HSE06 predicts that BaCdV2O7 (space group Pnma) has a calculated band gap of 4.72 eV.
r2SCAN predicts that LaPd2PtSi (space group P4mm) has a resistivity times mean free path along worst axis of 21.3 ×10⁻¹⁶ Ω m².
r2SCAN gives Cu2GaAlSe2S2 (space group C2) a bulk modulus of 78 GPa.
r²SCAN+rVV10 shifted to the HSE06 gap predicts that CaY2Te2Se2 (space group P2/m) has a calculated onset above band gap of 0.36 eV, an onset of direct absorption at 10 per μm of 2.87 eV, a direct absorption at 589 nm of 1.0 per μm and an efficiency of an ideal solar cell 0.5 μm thick by direct absorption of 19.5 %.
HSE06 predicts that interstitial H (H(i)) in LaAg3P2S8 (space group C2/c) has a transition level above valence band (+1/-1) of 1.84 eV and a transition level below conduction band (+1/-1) of 1.20 eV.
r²SCAN+rVV10 predicts that cubic VN(100)/rhombohedral NaTlO2(10-14) (remark: this method failed a lab check: work of separation) has a work of separation of 2.29 J/m².
r2SCAN gives the (111) surface of Ca5AgO6 (space group C2/m) (ending in Ca2O2 over CaAgO2, from the bulk band edges) a surface ionization energy of 3.66 eV.
r²SCAN shifted to the HSE06 gap predicts that RhSi3As2 (space group P1) has a refractive index at 589 nm (at 30° from c) of 4.28, a refractive index at 589 nm (at 38° from a) of 4.76 and a refractive index at 589 nm (at 11° from b) of 4.86.